Within r2SCAN, EuIrIn₄ intermetallic [Cmcm] is found to have a density ρ of 9.37 g/cm3, an energy relative to competing phases of 12 meV atom⁻¹, a cohesion energy of 3.64 eV per atom and a Fermi-level density of states of 0.51 per eV per atom. GdPtSi₂ (gadolinium platinum silicide) [Cmcm] was studied in r2SCAN, where its density ρ equals 9.26 g/cm3, its cohesion energy equals 5.79 eV per atom and its Fermi-level density of states equals 0.30 per eV per atom. Within r2SCAN, CeFeSi₃ (cerium iron silicide) [I4mm] is found to have a density ρ of 5.78 g/cm3, an energy relative to competing phases of 9 meV atom⁻¹, a cohesion energy of 5.04 eV per atom and a Fermi-level density of states of 0.51 per eV per atom. Within r2SCAN, BaMg₉Ge₂ (barium magnesium germanide) [P6/mmm] is found to have a density ρ of 2.75 g/cm3, a cohesion energy of 2.23 eV per atom and a Fermi-level density of states of 0.302 per eV per atom.